DFT results

formula; symmetry; case; theory; remark; result; observed
monoclinic GaIn2Sr2; C2/m, no. 12; -; DFT-r2SCAN; -; "Im ε_inter at ħω = 0.5 eV 22; Im ε_inter at ħω = 0.75 eV 21; Im ε_inter at ħω = 1 eV 19; Im ε_inter at ħω = 1.25 eV 21; Im ε_inter at ħω = 1.5 eV 26; Im ε_inter at ħω = 2 eV 25"; -
monoclinic ZnSn2PbS4; Cm, no. 8; biaxial ε_∥ = +1.5%, (100) plane; DFT-PBEsol; without LO-TO splitting; highest-frequency Γ mode without LO–TO splitting 311 cm-1; -
cubic ZnRh2Ta; Fm-3m, no. 225; -; DFT-r2SCAN; -; "unscreened plasma energy of the conduction electrons 3.87 eV; lowest plasmon energy ħω_pl 15.91 eV; solar absorptance of an opaque sample 50 %; daylight transmittance of a 10 nm film 32 %; interband ε_2 averaged over 800–2500 nm 28"; -
Cs3NaAu2P2; Pm; -; r²SCAN+rVV10; -; electron effective mass m* 0.52 m0; -
monoclinic AuLa2Si; P21/m, no. 11; -; DFT-r2SCAN; -; "average QTAIM charge of La 1.44 e; average QTAIM charge of Au -1.52 e; average QTAIM charge of Si -1.36 e"; -
orthorhombic Sn2Sr3Si2; Immm, no. 71; -; DFT-r2SCAN; -; "Sr-4d N(E_F) per eV per Sr atom 0.54; Sn-5s N(E_F) per eV per Sn atom 0.051; Sn-5p N(E_F) per eV per Sn atom 0.27; Si-3p N(E_F) per eV per Si atom 0.44"; -
Nd6ScMg22; R3m; -; DFT-r2SCAN; 4f moments left out; magnetic moment 0.0 μ_B/atom; -
NbIr(110) (P4/mmm)/Cu3VSe4(100) (P-43m) interface; -; -; r²SCAN+rVV10; this method failed a lab check: work of separation; work of separation W_sep 2.02 J/m^2; -
rhombohedral ReMgF6; R-3, no. 148; -; r²SCAN shifted to the HSE06 gap; -; "direct optical absorption onset E_onset at 1 μm⁻¹ 6.00 eV; theoretical E_onset − E_g 1.87 eV; direct optical absorption onset E_onset at 10 μm⁻¹ 8.09 eV; absorption coefficient at 589 nm from direct transitions 0.00 per μm; limiting efficiency of a 0.5-micrometre-thick solar cell based on the direct absorption spectrum 0.0 %"; -
trigonal MnScAgCl6; P312, no. 149; -; MACE-MPA-0 (machine-learned potential); -; "second-order elastic constant C11 61.20 GPa; second-order elastic constant C12 49.86 GPa; second-order elastic constant C13 17.89 GPa; second-order elastic constant C33 35.59 GPa; second-order elastic constant C44 1.92 GPa"; -
bixbyite In2O3; -; Pt interstitial migration, +2 charge state; DFT-r2SCAN; r2SCAN's barrier changed by +0.32 eV from the smaller supercell to the larger, so it may not be converged in the cell's size; migration barrier for 3D percolation 1.33 eV; -
TcCo2B; Cmcm; -; DFT-r2SCAN; -; average volume per atom 10 Å³/atom; -
schafarzikite-type MgSb2O4; -; native Mg interstitial (Mg_i), in the growth regime where the defect forms most readily; r²SCAN with HSE06 band edges; further charges may be stable; formation energy with the Fermi level at midgap 3.81 eV; -
tetragonal Ti2Ce2O5Se2; I4/mmm, no. 139; -; DFT-r2SCAN; -; E_f -3.1 eV per atom; -
a-Si21.7O60.8Ca17.5; -; -; r²SCAN+rVV10; "a learned potential made the glass; this method failed its lab check; its conductivities tend to be low"; thermal conductivity (Allen-Feldman, 600 K) 0.946 W m⁻¹ K⁻¹; -
hexagonal ZnNaAs; P-6m2, no. 187; -; DFT-HSE06; -; E_f -0.5 eV per atom; -
hexagonal Mn2Ge; P63/mmc, no. 194; -2% [0001] uniaxial strain; mBEEF; -; "mean density of states in a window of roughly ±0.2 eV centred on E_F 0.477 states/eV per atom; degree of spin polarisation around E_F -12.40 %; largest atomic spin magnetic moment 3.320 Bohr magnetons"; -
tetragonal Mg3Sc; P4/mmm, no. 123; -; DFT-r2SCAN; -; "per-atom electron population of the occupied Sc(3d) states 2.3; centroid of the occupied Sc 3d PDOS (E_F = 0) -0.83 eV"; -
monoclinic GdBaCl5; C2/c, no. 15; -; r²SCAN+rVV10; -; average volume per atom 26 Å³/atom; -
orthorhombic FePS; Pmn21, no. 31; -; DFT-r2SCAN; -; "rigidity modulus 131 GPa; Young's modulus 303 GPa; Poisson coefficient 0.16; ρ_calc 4.89 g/cc; bulk modulus 143 GPa; universal anisotropy 0.60"; FePS (arsenopyrite type, P21/c): density = 4.84 g/cm³ (298 K, X-ray density)
rhombohedral SnCaS3; R-3, no. 148; -; r²SCAN shifted to the HSE06 gap; -; "direct optical absorption onset E_onset at 1 μm⁻¹ 2.95 eV; theoretical E_onset − E_g 0.29 eV; direct optical absorption onset E_onset at 10 μm⁻¹ 3.10 eV; absorption coefficient at 589 nm from direct transitions 0.00 per μm; limiting efficiency of a 0.5-micrometre-thick solar cell based on the direct absorption spectrum 5.1 %"; -
rhombohedral SnCaC2O6; R-3, no. 148; biaxial ε_∥ = +1.5%, (0001) plane; DFT-PBEsol; -; electron effective mass m* 1.16 m0; -
ZnGa4P4S; R3m; -; DFT-HSE06; -; theoretical E_gap 2.3 eV; -
trigonal In3Cu4Ni4Pd; P3m1, no. 156; under an applied pressure of 9 GPa; DFT-r2SCAN; -; mean density of states in a window of roughly ±0.4 eV centred on E_F 0.478 states/eV per atom; -